Calculated properties

| crystal | space group | case | theory | frequency below which phonons contribute 50% of κ$_{L}$ in 100 nm grains [cm⁻¹] | frequency below which phonons contribute 90% of κ$_{L}$ in 100 nm grains [cm⁻¹] |
|---|---|---|---|---|---|
| double perovskite Sr$_{2}$SmSbO$_{6}$ | - | temp. 300 K | r2SCAN meta-GGA | 68 | 218 |
| Bi1 O7 Y3 | P-1 | temp. 300 K | r2SCAN meta-GGA | 63 | 243 |
| Dy3 Ga1 Ni1 Se7 | P6$_{3}$ | temp. 300 K | r2SCAN meta-GGA | 34 | 90 |
| Al1 Fe1 Rh1 Zr1 | F-43m | temp. 600 K | r2SCAN meta-GGA | 119 | 225 |
| CaRuO3 | Cmcm | at 600 K | r2SCAN meta-GGA | 141 | 447 |
| LiSbF6 | R-3 | at 300 K | r2SCAN meta-GGA | 53 | 204 |
| Ag1 Ba1 S1 Se2 Y1 | Cmcm | temp. 300 K | r2SCAN+rVV10 | 51 | 130 |
| In3 Si23 | Pm-3n | temp. 300 K | r2SCAN meta-GGA | 204 | 261 |